Simulation summary

C6H4ClNO in P21, monoclinic / r2SCAN+D3(BJ) (remark: doubtful) / directional harmonic mean hole mass ⟨1/mh*⟩⁻¹ 2.501 m_0
Lu3YC2F4 in Cm, monoclinic / r²SCAN (remark: doubtful) / directional harmonic mean hole mass ⟨1/mh*⟩⁻¹ 0.930 m_0
MgCaGeSiN4 in I-4, tetragonal, 1:1 superlattice / GGA-PBEsol (remark: doubtful) / directional harmonic mean hole mass ⟨1/mh*⟩⁻¹ 0.715 m_0
C14H18Ag2Cl4N2 in C2/m, monoclinic / PBEsol+D3(BJ) (remark: doubtful) / directional harmonic mean hole mass ⟨1/mh*⟩⁻¹ 2.776 m_0
zinc selenide ZnSe in P42/mnm, tetragonal, +1.5% (100) biaxial strain, out-of-plane dimension fixed / r²SCAN / directional harmonic mean hole mass ⟨1/mh*⟩⁻¹ 0.431 m_0 / elastic strain energy 4.617 meV per atom / avg. in-plane stress (+ = tension) 2.117 GPa [observed: unstrained ZnSe (zincblende, F-43m): hole mass 0.6 m_e]
AlInIr2Ti2Mg2 in P-4m2, tetragonal, biaxial ε∥ = +1%, (001) plane / GGA-PBEsol / directional harmonic mean hole mass ⟨1/mh*⟩⁻¹ 0.679 m_0 / median photon energy hν for optical transitions 2.358 eV / elastic strain energy 1.191 meV per atom / avg. in-plane stress (+ = tension) 1.281 GPa
platinum tin sulfide PtSn3S8 in R-3m, rhombohedral / GGA-PBEsol / directional harmonic mean hole mass ⟨1/mh*⟩⁻¹ 1.211 m_0 / Hill shear modulus 28.39 GPa / aggregate Young's modulus Y (VRH) 69.67 GPa / c11 77.91 GPa / c12 21.77 GPa
Rb4Na2AsP in P-6m2 / r2SCAN+D3(BJ) / directional harmonic mean hole mass ⟨1/mh*⟩⁻¹ 1.019 m_0
SnGeSiO6 in P312, trigonal / r2SCAN-L (remark: doubtful) / directional harmonic mean hole mass ⟨1/mh*⟩⁻¹ 3.082 m_0
Na2InBiCl6 in R3 / LDA (VWN) / directional harmonic mean hole mass ⟨1/mh*⟩⁻¹ 1.811 m_0
Ag2Y2Ba2SeS5 in Cm, monoclinic / r²SCAN (remark: doubtful) / directional harmonic mean hole mass ⟨1/mh*⟩⁻¹ 0.581 m_0
cadmium magnesium sulfide Cd2Mg5S7 in R3m, rhombohedral / mTASK / directional harmonic mean hole mass ⟨1/mh*⟩⁻¹ 0.699 m_0
Zn4SSeTe2 in P-42m, tetragonal / r²SCAN / directional harmonic mean hole mass ⟨1/mh*⟩⁻¹ 0.267 m_0
Y2SeH4 in R-3m, rhombohedral / PBEsol+SOC / directional harmonic mean hole mass ⟨1/mh*⟩⁻¹ 0.096 m_0
CSe2 in P42/mnm, tetragonal / rVV10 (remark: doubtful) / directional harmonic mean hole mass ⟨1/mh*⟩⁻¹ 0.945 m_0
BiYNa2Te2Se2 in P2/m, monoclinic / r²SCAN / directional harmonic mean hole mass ⟨1/mh*⟩⁻¹ 0.601 m_0 / ω_max(Γ) of the simulation cell 189.9 1/cm / Na2YBiSe4–Na2YBiTe4 mixing energy (P2/m endmembers as reference) 18.04 meV per atom